DFT results

| Formula | Space group | Functional | Result |
|---|---|---|---|
| InAl₄P₃Bi₂ | R3m, no. 160 | PET-OMAD-S (machine-learned potential) | unit cell volume (hexagonal axes) 765.5 Å³; number of atoms in the cell 30 |
| Na2ZnSe2 | Ibam | r2SCAN+rVV10 | unit cell volume (20 atoms) 462.4 Å³; volume per atom 23.12 Å³ |
| SrNiAg | Cmcm, no. 63 | r²SCAN | unit cell volume (Z = 4) 274.8 Å³; volume per atom 22.90 Å³ |
| Hf₃Ta₇C₆ | R3̄m, no. 166 | r²SCAN | unit cell volume (hexagonal axes, 48 atoms) 653.8 Å³ |